Within Boltzmann equation in PET-OMat, on a structure that the potential relaxed and DFT didn't, Cu₃WO₆ (Pa-3, #205) (temperature: 300) is found to have a lattice thermal conductivity (LTC) along the highest-LTC direction, MLFF-based BTE, 300 K of 1.22 W/m·K, a LTC in the most thermally resistive direction at 300 K from the phonon Boltzmann equation with MLIP force constants of 1.22 W/m·K, a ratio of maximum to minimum directional lattice thermal conductivity at 300 K from the Boltzmann transport equation with a machine learning interatomic potential of 1.00, an orientation-averaged phonon thermal conductivity at 300 K excluding phonon-isotope scattering (BTE with MLIP force constants) of 1.22 W/m·K and a mean ratio of phonon linewidth to phonon frequency at 300 K from the Boltzmann equation with MLIP force constants of 5.80 %.